With r2SCAN+rVV10, we obtain for Sn3(P2O7)2 (P-1) a C24 of 3.5 GPa, a C25 of -0.3 GPa, a C26 of -9.7 GPa, a C34 of 7.4 GPa, a C35 of 3.1 GPa and a C36 of -4.9 GPa. Calculations on crystalline TaTiN2/HfSiO4 with r²SCAN (remark: a learned potential made the glass) yield a vacuum work function of the separated metal slab of 5.073 eV and a work of separation W_sep without relaxation of 0.493 J/m2. With r2SCAN+rVV10, we obtain for the VTe2/1L GaS contact an ideal work of separation (unrelaxed) of 0.276 J/m2, an interfacial spacing of 3.42 Å, a contact work function of 4.82 eV and a vacuum level shift on adding the 2D layer of -0.0687 eV. With DD-RSH-CAM, we obtain for nitrogen replacing oxygen in Mg6CdZnO8 (magnesium cadmium zinc oxide) (P4/mmm) (Wyckoff position 2f (0, 0.5, 0)) (remark: further charges may be stable) a transition level ε(0/-) measured from the VBM of 1.91 eV and a transition level ε(0/-) measured down from the CBM of 2.68 eV. With HSE06, we obtain for a complex of fluorine replacing oxygen and zirconium replacing aluminum in α-Al2O3 (remark: shallow levels aren't counted) a maximum stable charge of 2 e. Calculations on Ti2Au6In (C2/m) with r²SCAN yield a density of states at the Fermi energy of 0.37 per eV per atom. With r2SCAN+rVV10, we obtain for Hf3SiO (Cmcm) an average volume per atom of 15.7 Å³/atom. Calculations on the orthorhombic CaTiO3(100)/pyrochlore Ca2Nb2O7(110) heterojunction with r2SCAN+rVV10 with HSE06 band edges yield a ΔE_v (CaTiO3 relative to Ca2Nb2O7) of -1.09 eV and a ΔE_c (CaTiO3 relative to Ca2Nb2O7) of -0.0925 eV. With r2SCAN+U, we obtain for MnGeF6 (R-3) an average volume per atom of 12.7 Å³/atom. With r²SCAN, we obtain for RbAu3Al4 intermetallic (P4/mmm) a compression modulus of 23 GPa. Calculations on Tl2VSe2F (P21/m) with r²SCAN yield an average volume per atom of 23.0 Å³/atom. With r2SCAN+U, we obtain for ZnMoF5 (zinc molybdenum fluoride) (P21/c) a C44 of 13.5 GPa, a C55 of 19.8 GPa, a C66 of 34.6 GPa, a C15 of 0.8 GPa, a C25 of 5.9 GPa and a C35 of -13.6 GPa.